Computed values

| compound | space group | theory | direct-exciton E$_B$ with ionic screening included [eV] | radius of the direct exciton with lattice screening [angstrom] |
|---|---|---|---|---|
| BaS$_3$ (barium trisulfide) | P-42$_1$m | Pollmann-Büttner model on r2SCAN+rVV10, with the ions' screening | 0.1051 | 7.7 |